We ran r2SCAN meta-GGA on LiAg2Bi3S6 (space group #12) and found that its energy of formation is -0.49 eV/atom.
When Pb8Se3TeS4 (space group Pm) is calculated with DFT-LDA (remark: doubtful: it includes the strain energy of another functional's geometry), the energy of formation is -0.50 eV/atom.
We ran r2SCAN meta-GGA on CrGa2Al8 (space group C2/m) and found that its energy of formation is -0.01 eV/atom.
We ran r²SCAN+rVV10 on KYSe2 (space group #166) and found that its energy of formation is -2.06 eV/atom.